PBE run on GaAl3O6 in R-3 finished: volume of the conventional unit cell (hexagonal axes, 30 atoms) = 287.5 Å³
r²SCAN+rVV10 run on C26H24Br2CuN4O8 in P-1, #2 finished: volume of the conventional unit cell = 667.5 Å³, number of atoms in the cell = 65
MEAM (force field) run on FeCoMn2 in F-43m finished: volume of the conventional unit cell (16 atoms) = 187.8 Å³
PET-OMat-S+D3(BJ) (machine-learned potential) run on Ga3InS2Se2 in P3m1, #156 finished: volume of the conventional unit cell (8 atoms) = 193.4 Å³
PBEsol run on Ag7LiO4 in C2/m, #12 finished: volume of the conventional unit cell (24 atoms) = 396.2 Å³
HSE06 run on alpha-diplatinum silicide finished: volume of the conventional unit cell = 91.95 Å³, number of formula units Z = 2, volume per atom = 15.32 Å³
r2SCAN run on Au3GeSb in P-1, #2 (remark: doubtful) finished: volume of the conventional unit cell = 216.4 Å³, number of atoms in the cell = 10
PBEsol run on Mn2NiO3 in P-3m1, #164 finished: volume of the conventional unit cell (Z = 1) = 58.76 Å³, volume per atom = 9.794 Å³
HSE06 run on BiNb2SbTi2 in I4mm, #107 finished: volume of the conventional unit cell = 244.7 Å³, number of formula units Z = 2
HSE06 run on MoO6Ra2Sr in R-3, #148 finished: volume of the conventional unit cell (hexagonal axes, Z = 3) = 485.4 Å³
r2SCAN run on BaCdGaMg2 in I4mm, #107 finished: volume of the conventional unit cell (Z = 2) = 275.7 Å³
r2SCAN run on Ag2Rb2Se4Ti in C222, #21 finished: volume of the conventional unit cell (Z = 2) = 526.5 Å³
r²SCAN+U+rVV10 run on Br4LiMn in P2/m, #10 finished: volume of the conventional unit cell = 150.4 Å³, number of atoms in the cell = 6
r2SCAN run on Re2GaAlGe2 in P4/nmm finished: volume of the conventional unit cell = 172.3 Å³, number of formula units Z = 2
r2SCAN run on AuHf3N2 in P63/mmc, #194 finished: volume of the conventional unit cell = 173.2 Å³, number of atoms in the cell = 12
r2SCAN run on Ge2PrRu2 in I4/mmm, #139 finished: volume of the conventional unit cell = 184.8 Å³, number of atoms in the cell = 10, volume per atom = 18.48 Å³